First-principles data

According to r²SCAN, the Sc₄S₃(201) surface (Cmmm) (remark: on (201), next to Sc) has a barrier to splitting adsorbed NH3 in r2SCAN of 0.81 eV, an energy of NH3's fragments side by side in r2SCAN of -2.20 eV and a transition-state energy for splitting NH3 in r2SCAN of -0.089 eV.
According to r²SCAN, the Mn₂FeSi(110) surface (F4̄3m) (remark: on (110), N next to Fe and Mn, H to Fe) has a barrier to splitting adsorbed NH3 in r2SCAN of 1.02 eV, a barrier to splitting gaseous NH3 in r2SCAN of 0.15 eV and a transition-state energy for splitting NH3 in r2SCAN of 0.151 eV.
At the r²SCAN level, the (001) surface of MnFe2Ge3 (Cmmm) (remark: on the MnFe2Ge side of (001), N next to Mn, H to Fe and Mn) shows a barrier to splitting adsorbed NH3 in r2SCAN of 0.97 eV, a barrier to splitting gaseous NH3 in r2SCAN of 0.41 eV and a transition-state energy for splitting NH3 in r2SCAN of 0.41 eV.
At the r²SCAN level, the Y₅AlTe₄(312̄) surface (C2/m) (remark: on (31−2), N next to Y, H to Al and Y) shows a barrier to splitting adsorbed NH3 in r2SCAN of 0.94 eV, a transition-state energy for splitting NH3 in r2SCAN of -0.13 eV and an energy of NH3's fragments side by side in r2SCAN of -1.30 eV.